DFT results

- t-Te: r²SCAN+rVV10 shifted to the HSE06 gap calculated onset above band gap 0.08 eV, onset of direct absorption at 10 per μm 1.17 eV, direct absorption at 589 nm 96 per μm, efficiency of an ideal solar cell 0.5 μm thick by direct absorption 18.2 %
- ordered Rb1.5K0.5NaBi in P3m1: r²SCAN+rVV10 shifted to the HSE06 gap calculated onset above band gap 0.23 eV, onset of direct absorption at 10 per μm 1.78 eV, direct absorption at 589 nm 36 per μm, efficiency of an ideal solar cell 0.5 μm thick by direct absorption 7.8 %
- FeNa4O4 in P-1: r²SCAN shifted to the HSE06 gap calculated onset above band gap 0.02 eV, direct absorption at 589 nm 0.00 per μm, efficiency of an ideal solar cell 0.5 μm thick by direct absorption 11.3 %
- MgN4SiSr3 in Pnna: r²SCAN shifted to the HSE06 gap calculated onset above band gap 0.69 eV, onset of direct absorption at 10 per μm 3.69 eV, direct absorption at 589 nm 0.00 per μm, efficiency of an ideal solar cell 0.5 μm thick by direct absorption 3.1 %
- β-Cl6W: r²SCAN+rVV10 shifted to the HSE06 gap calculated onset above band gap 0.31 eV, onset of direct absorption at 10 per μm 2.84 eV, direct absorption at 589 nm 0.00 per μm, efficiency of an ideal solar cell 0.5 μm thick by direct absorption 8.2 %
- 6H-Ba3HoO9Ru2: r²SCAN shifted to the HSE06 gap (remark: 4f levels left out) calculated onset above band gap 0.10 eV, onset of direct absorption at 10 per μm 1.89 eV, direct absorption at 589 nm 3.4 per μm, efficiency of an ideal solar cell 0.5 μm thick by direct absorption 25.9 %
- AgCl5Cs2Pd in P4/mmm: r²SCAN+rVV10 shifted to the HSE06 gap calculated onset above band gap 0.68 eV, onset of direct absorption at 10 per μm 2.43 eV, direct absorption at 589 nm 0.00 per μm, efficiency of an ideal solar cell 0.5 μm thick by direct absorption 11.9 %
- N2SeZr2 in P63/mmc: r²SCAN shifted to the HSE06 gap calculated onset above band gap 1.92 eV, onset of direct absorption at 10 per μm 3.25 eV, direct absorption at 589 nm 0.00 per μm, efficiency of an ideal solar cell 0.5 μm thick by direct absorption 1.3 %
- Br6PtSr in C2/c: r²SCAN+rVV10 shifted to the HSE06 gap calculated onset above band gap 0.13 eV, onset of direct absorption at 10 per μm 2.75 eV, direct absorption at 589 nm 0.00 per μm, efficiency of an ideal solar cell 0.5 μm thick by direct absorption 12.1 %
- CeCsSe3Sn in P21/m: r²SCAN+rVV10 shifted to the HSE06 gap calculated onset above band gap 0.09 eV, onset of direct absorption at 10 per μm 3.08 eV, direct absorption at 589 nm 1.3 per μm, efficiency of an ideal solar cell 0.5 μm thick by direct absorption 20.6 %
- Rb3S6UY2 in C2/m: r²SCAN+rVV10 shifted to the HSE06 gap calculated onset above band gap 0.05 eV, onset of direct absorption at 10 per μm 1.53 eV, direct absorption at 589 nm 2.3 per μm, efficiency of an ideal solar cell 0.5 μm thick by direct absorption 27.9 %
- Sc2GeBr2 in R-3m: r²SCAN+rVV10 shifted to the HSE06 gap calculated onset above band gap 0.74 eV, onset of direct absorption at 10 per μm 1.07 eV, efficiency of an ideal solar cell 0.5 μm thick by direct absorption 3.6 %